CdCl$_{2}$ in R-3m, #166; r2SCAN and r2SCAN+rVV10; high-frequency dielectric constant 3.28; ionic dielectric constant ε$_{ion}$ 3.09; refractive index (RI) 1.81; birefringence magnitude 0.146; normal-incidence reflectivity from ε$_{∞}$ 0.083; electronic part of the polarisability (α$_{el}$) 7.62 Å³ per formula unit [experimental value: refractive index = 1.85 (at 589 nm, middle principal value)]
Ba2Bi2O2S3 in C2/m; HSE06; high-frequency dielectric constant 6.71; refractive index (RI) 2.59; birefringence magnitude 0.794; normal-incidence reflectivity from ε$_{∞}$ 0.196; electronic part of the polarisability (α$_{el}$) 34.4 Å³ per formula unit